DFT results

Within r2SCAN with HSE06 band edges, Nd on Ag's site in MgAgSb (I-4c2) (site 4a at 0 0 0.25, in the growth that favours it most) (remark: further charges may be stable) is found to have a formation energy with the Fermi level at midgap of 2.46 eV.
Within r2SCAN+rVV10 with HSE06 band edges, Al on Mg's site in MgZnSe2 (I-42d) (in the growth that favours it most) is found to have a formation energy with the Fermi level at midgap of -0.33 eV.
La7Rh17P12 (C2/m) was studied in r²SCAN, where its atomic volume equals 16.8 Å^3/atom.
Within GGA-PBEsol, Na3HgF6 (R3) (at 16 GPa) (remark: without LO-TO splitting) is found to have a top zone-centre optical mode of 488 1/cm.